DFT results

Formula & Space group & System & Functional & Remark & Result \\
\hline
strontium thulium indium bromide (SrTmInBr$_6$) & No. 163 & - & hybrid DFT (HSE06) & 4f levels left out & computed lowest direct bandgap 4.07 eV \\
ordered Cd$_{0.25}$Zn$_{0.75}$Se & No. 38 & $\mathrm{Al_{Zn}}$ defect, 4e site at (0.5, 0.25, 0.25), most favorable growth conditions for the defect & r2SCAN+rVV10 with HSE06 band edges & - & defect formation energy of the +1 charge state for E$_F$ at the valence band edge -1.27 eV; defect formation energy of the 0 charge state for E$_F$ at the valence band edge 0.74 eV \\
(NO)(SO$_3$Cl) & No. 14 & - & r2SCAN+rVV10 & - & energy above the hull (EAH) 33 meV atom⁻¹; cohesive energy 3.67 eV/atom; crystallographic density D$_x$ 2.28 g cm⁻³ \\
strontium ruthenium platinum germanide (Sr$_2$RuPt$_3$Ge$_4$) & No. 115 & - & DFT (r2SCAN) & - & density of states at the Fermi level with spin-orbit coupling 0.41 per eV per atom \\
Ni2S & C2/c & - & DFT (r2SCAN) & - & unscreened Drude plasma energy 2.68 eV; minimum unscreened plasma energy over polarizations 2.10 eV; lowest volume plasmon energy E$_p$ 21.40 eV; solar-weighted absorptance of an optically thick sample 46 %; T$_{lum}$ (film thickness 10 nm) 27 %; energy width ΔE of the hyperbolic window 0.00 eV \\
cesium rubidium ruthenium oxide (CsRbRuO$_4$) & No. 11 & - & r2SCAN shifted to the HSE06 gap & - & computed energy difference ΔE (absorption onset minus band gap) 0.06 eV; direct absorption edge (α = 10 μm⁻¹) 3.59 eV; 589 nm absorption coefficient due to k-conserving transitions 0.00 per μm; theoretical maximum power conversion efficiency of a 0.5 μm thick solar cell from direct absorption 3.9 % \\
Sr-Y-Ag compound SrY$_2$Ag$_3$ & No. 123 & - & DFT (r2SCAN) & - & electronic density of states at the Fermi level N(E$_F$) 0.73 per eV per atom \\
(01-12) Ba$_2$La$_2$ZnW$_2$O$_{12}$ surface & No. 148 & outermost layer O, subsurface La, from the bulk band edges & DFT (r2SCAN) & - & surface ionization energy 5.34 eV \\
potassium lithium arsenide (KLi$_2$As) & No. 166 & - & TASK & - & harmonic mean of the directional hole effective masses 0.513 m_0 \\
barium copper tin sulfide (BaCu$_2$SnS$_4$) & No. 152 & for T = 300 K & DFT (r2SCAN) & - & κ$_{lat}$ 1.9 W/mK; isotopically pure κ$_{ph}$ 1.9 W/mK; lattice thermal conductivity κ$_L$ for 100 nm grains 1.2 W/mK; lattice heat diffusivity 1.1 mm²/s; heat capacity at constant volume (C$_v$) 1.66 MJ/(m³ K); heat-capacity-weighted anharmonic linewidth-to-frequency ratio in percent 4.3 \\
sodium lead tantalum oxide (NaPb$_4$Ta$_3$O$_{12}$) & No. 229 & - & hybrid DFT (HSE06) & - & computed minimum direct band gap 3.374 eV; harmonic mean of the directional hole effective masses 0.498 m_0 \\
a-BeGeO$_3$ on GaN & - & - & r2SCAN with hybrid band edges & a learned potential made the glass; this method failed a lab check: barrier for electrons & electron injection barrier 1.847 eV \\
zincblende Sn$_{0.5}$Ge$_{0.5}$ & - & at 1.5 GPa & DFT (PBEsol) & - & computed band gap 0.00 eV \\
Zr-Pd-Cu-In compound ZrPdCuIn & No. 216 & - & DFT (r2SCAN) & - & Bader partial charge averaged over Zr sites 1.58 e; Bader partial charge averaged over Pd sites -1.17 e; Bader partial charge averaged over Cu sites -0.52 e; Bader partial charge averaged over In sites 0.11 e \\
magnesium cobalt boride (MgCo$_4$B$_4$) & No. 67 & - & DFT (r2SCAN) & - & number of 3d electrons per cobalt atom in filled states 7.9; DOS-weighted average of E − E$_F$ over occupied Co 3d states -2.54 eV; number of 2p electrons per boron atom in filled states 2.7; DOS-weighted average of E − E$_F$ over occupied B 2p states -4.81 eV \\
La4Al2O9 & P21/c & interstitial H, in the growth that favours it most & r2SCAN with HSE06 band edges & - & defect formation energy of the +1 charge state for E$_F$ at the valence band edge -2.20 eV; defect formation energy of the -1 charge state for E$_F$ at the valence band edge 5.31 eV \\
Zr-Ag-In compound ZrAgIn & No. 216 & - & DFT (r2SCAN) & - & enthalpy of formation -0.15 eV/atom \\
Ru-Rh-Ni compound Ru$_4$RhNi & No. 156 & - & DFT (PBEsol) & - & bulk modulus K 314 GPa \\
Pd8In2S & Immm & - & DFT (r2SCAN) & - & absorption cross section per particle volume (C$_{abs}$/V) for a small sphere immersed in water, 400 to 700 nm 19 μm²/μm³; absorption cross section per particle volume (C$_{abs}$/V) for a small sphere immersed in water, 700 to 1350 nm 5.3 μm²/μm³ \\
α-CaAlF$_5$ & No. 15 & p-type carriers & HSE06 + spin-orbit coupling & The holes are so heavy that they may hop rather than move in bands, which the calculation assumes & 900 K Seebeck coefficient when doped to 1e+18 carriers per cubic centimeter 881 uV/K; 900 K Seebeck coefficient when doped to 1e+19 carriers per cubic centimeter 683 uV/K; 900 K Seebeck coefficient when doped to 1e+20 carriers per cubic centimeter 484 uV/K; 900 K Seebeck coefficient when doped to 1e+21 carriers per cubic centimeter 287 uV/K \\
Ag$_3$SiP$_7$ & No. 11 & p-type carriers & r2SCAN + spin-orbit coupling & The undoped crystal's own electrons and holes change the coefficient by 10 μV/K or more up to 10¹⁸ per cm³ at 600 K and up to 10¹⁹ at 900 K, and the second set's often at heavier doping and lower temperature too. Those values hang on the gap, and on giving electrons and holes the same relaxation time. r2SCAN usually makes a gap too narrow. HSE06 gives these bands a gap of 0.96 eV & (PF/τ)_max (300 K) 6.9 ×10¹⁰ W/(m K² s); (PF/τ)_max (600 K) 18 ×10¹⁰ W/(m K² s); (PF/τ)_max (900 K) 32 ×10¹⁰ W/(m K² s) \\
cobalt platinum sulfide (CoPtS$_4$) & No. 12 & - & r2SCAN+rVV10 & - & wavelength of the dip in R(λ) 730 nm; reflectance R(λ$_{dip}$) 41 % \\
Ba$_2$TmO$_3$F & No. 129 & - & DFT (r2SCAN) & - & electron effective mass in the ab plane 0.54 m_0; electron effective mass m$_e$* along the c direction 2.6 m_0 \\
Cu$_3$TmI$_3$Cl$_3$ & C2/m, monoclinic & - & DFT (r2SCAN) & - & shear modulus G 6 GPa; Young modulus 16 GPa \\
ordered Ba$_{0.2}$Sr$_{0.8}$O & No. 166 & - & r2SCAN+rVV10 & - & shear modulus G 55 GPa; Young modulus 138 GPa \\
Cu3ScSe3 & R-3 & - & DFT (r2SCAN) & - & ΔE for the lowest-energy site swap of two unlike atoms 1.32 eV \\
BeCu/BeTe(110) & - & - & DFT (r2SCAN) & - & γ$_{int}$ 1.64 J m-2 \\
Zr2AgAl & Pmm2 & on the lattice of Zr2AgIn & DFT (r2SCAN) & - & mean density of states in a window of roughly ±0.2 eV centred on E$_F$ 0.682 states/eV per atom; average band velocity magnitude at E$_F$ 3.277 10⁵ m/s; direction-averaged ω$_p$ 3.437 eV; (ρλ)_avg over directions 16.38 10⁻¹⁶ Ω m² \\
Mg2Rh4Zn3 & C2/m & - & DFT (r2SCAN) & - & unscreened Drude plasma energy 4.11 eV; minimum unscreened plasma energy over polarizations 3.56 eV; lowest volume plasmon energy E$_p$ 14.88 eV; −ε′/ε″ (633 nm) 0.50; solar-weighted absorptance of an optically thick sample 37 %; T$_{lum}$ (film thickness 10 nm) 28 % \\
YCrSeO$_6$ & No. 163 & - & r2SCAN+U & - & computed band gap 2.46 eV \\
potassium strontium bismuth fluoride (KSr$_2$BiF$_8$) & No. 139 & - & DFT (r2SCAN) & - & m$_e$* 2.20 m_0 \\
In$_2$Ga$_5$P$_4$As$_3$ & No. 8 & - & PET-OMAD-S (machine-learned potential) & - & lowest ω$_{opt}$(Γ) (< 0 if imaginary) 49.24 cm^-1 \\